DFT results

We ran r²SCAN on Mn2CrAl (Fm-3m, No. 225) and found that its conventional cell volume (16 atoms) is 231.4 Å³.

When Nb3C (C2/m) is calculated with r²SCAN, the conventional cell volume is 727.7 Å³ and the number of formula units Z is 12.

When Ta3As5 (Cmcm, No. 63) is calculated with MS-B86bl, the conventional cell volume is 594.6 Å³ and the number of formula units Z is 4.

We ran SCAN on wurtzite InN (P63mc) and found that its conventional cell volume (Z = 2) is 62.10 Å³.

When CoRuSb2 (P21/m, No. 11) is calculated with PBEsol, the conventional cell volume (8 atoms) is 137.3 Å³.

We ran PBEsol on KVS2O8 (C2/m) and found that its conventional cell volume is 331.7 Å³, its number of atoms in the cell is 24 and its volume per atom is 13.82 Å³.

When Lu4Al3N7 (R3m) is calculated with r²SCAN, the conventional cell volume (hexagonal axes) is 468.7 Å³ and the number of formula units Z is 3.

We ran HSE06 on Li2Be2SiS5 (P1, No. 1) and found that its conventional cell volume is 169.1 Å³ and its number of formula units Z is 1.

We ran HISS on indium orthotantalate (InTaO4) (I41/a, No. 88) and found that its conventional cell volume is 269.7 Å³ and its number of formula units Z is 4.

When LaIrAl (P4/nmm, No. 129) is calculated with PBE, the conventional cell volume (6 atoms) is 138.9 Å³.

We ran PBEsol on delta-WN (P-6m2) and found that its conventional cell volume (2 atoms) is 20.20 Å³.

When Y(CN2)I (Pmmn) is calculated with r2SCAN+rVV10, the conventional cell volume (Z = 2) is 217.5 Å³.

We ran r²SCAN on NiCu2Au4 (I4/mmm, No. 139) and found that its conventional cell volume is 220.8 Å³ and its number of formula units Z is 2.

When TiGeO4 (Pnc2, No. 30) is calculated with r²SCAN, the conventional cell volume is 116.2 Å³ and the number of formula units Z is 2.

When scheelite-type hafnium germanate is calculated with SevenNet-l3i5 (machine-learned potential), the conventional cell volume is 253.7 Å³ and the number of atoms in the cell is 24.

When HgTi2O5 (P-1, No. 2) is calculated with r2SCANh, the conventional cell volume (24 atoms) is 328.8 Å³ and the volume per atom is 13.70 Å³.

When ordered Ba0.5Sr0.5RuO3 (Amm2, No. 38) is calculated with SevenNet-0 (machine-learned potential), the conventional cell volume is 263.1 Å³ and the number of atoms in the cell is 20.

When PtRuCuAl3 (Pmm2) is calculated with PET-OMAD-S (machine-learned potential), the conventional cell volume (Z = 1) is 95.70 Å³.

We ran PBE+D3(BJ) on SnTi3N4Cl4 (Cmm2, No. 35) and found that its conventional cell volume is 415.3 Å³ and its number of atoms in the cell is 24.

We ran PET-OMat-S (machine-learned potential) on MgVPI (P4/mmm, No. 123) and found that its conventional cell volume (Z = 1) is 85.97 Å³ and its volume per atom is 21.49 Å³.

When Li2RaSiS4 (I-42m, No. 121) is calculated with PBEsol+SOC, the conventional cell volume (16 atoms) is 354.5 Å³.

We ran r²SCAN on NiAs-type beryllium telluride (P63/mmc, No. 194) and found that its conventional cell volume is 77.64 Å³, its number of atoms in the cell is 4 and its volume per atom is 19.41 Å³.

We ran PET-OMat-S (machine-learned potential) on Ni2GeSi (Pmm2, No. 25) and found that its conventional cell volume is 49.63 Å³, its number of formula units Z is 1 and its volume per atom is 12.41 Å³.

When Ni2TeS2 (P1, No. 1) is calculated with r2SCAN+rVV10, the conventional cell volume (80 atoms) is 1447 Å³.